Calculated properties

- monoclinic gallium vanadium oxide GaV3O8 (space group Cm): r²SCAN+U (remark: the magnetic order is undecided) magnetic moment per formula unit 2.00 μB
- orthorhombic K-Mg-In compound KMg2In4 (space group Cmmm): GGA-PBE magnetic moment per formula unit 0.00 μB
- tetragonal samarium bismuth oxide SmBiO4 (space group I4_1/a): HSE (remark: 4f moments left out) magnetic moment per formula unit 0.00 μB
- cubic copper gallium germanide Cu2GaGe (space group Fm-3m): r²SCAN magnetic moment per formula unit 0.00 μB
- Ni21Ga2B6 (space group Fm-3m): r²SCAN (remark: the magnetic order is undecided) magnetic moment per formula unit 1.98 μB
- VSn4S6Se4 (space group P3m1): r²SCAN+rVV10 (remark: another spin order may be lower) magnetic moment per formula unit 1.01 μB
- tetragonal barium platinum arsenide BaPt2As2 (space group I4/mmm): r²SCAN magnetic moment per formula unit 0.00 μB
- orthorhombic Ca3GeS4 (space group Pmmn): HSE magnetic moment per formula unit 0.00 μB
- tetragonal CrSrHO2 (space group P4/mmm): r²SCAN magnetic moment per formula unit 0.00 μB
- orthorhombic Ga3MgGeN5 (space group Cmc2_1): r²SCAN magnetic moment per formula unit 0.00 μB
- monoclinic MnCu4Te2Se2 (space group C2): r²SCAN (remark: another spin order may be lower) magnetic moment per formula unit 3.40 μB
- triclinic Bi2Sb3P3 (space group P1): r²SCAN+rVV10 magnetic moment per formula unit 0.00 μB
- MgCoGeO4 (space group Imma): DFT-LDA magnetic moment per formula unit 0.00 μB
- tetragonal neodymium cobalt osmium silicide NdCoOsSi2 (space group I-4m2): r²SCAN (remark: 4f moments left out) magnetic moment per formula unit 0.00 μB
- orthorhombic rhenium cobalt boride ReCoB (space group Pnma): GGA-PBE magnetic moment per formula unit 0.00 μB
- tetragonal barium copper nitride BaCuN (space group I4/mmm): r²SCAN magnetic moment per formula unit 0.00 μB
- monoclinic strontium titanium vanadium oxide SrTiV2O8 (space group C2/m): r²SCAN magnetic moment per formula unit 0.00 μB
- monoclinic Co-Pt-Ni compound CoPtNi2 (space group C2/m): LAK (remark: another spin order may be lower) magnetic moment per formula unit 4.04 μB
- rhombohedral CaZrB2O6 (space group R-3): r²SCAN magnetic moment per formula unit 0.00 μB
- triclinic SnAl3In3ZnN8 (space group P1): r²SCAN+rVV10 magnetic moment per formula unit 0.00 μB
- TiRe3S6Te2 (space group P3m1): rVV10 magnetic moment per formula unit 0.17 μB
- orthorhombic Gd2Ba3P4S16 (space group Pbcn): r²SCAN0 (remark: in its own antiferromagnetic order) magnetic moment per formula unit 0.00 μB
- hexagonal Hf-Ru-Sn compound Hf6RuSn2 (space group P-62m): r²SCAN magnetic moment per formula unit 0.00 μB
- monoclinic Ba-Tl compound BaTl4 (space group C2/m): r²SCAN magnetic moment per formula unit 0.00 μB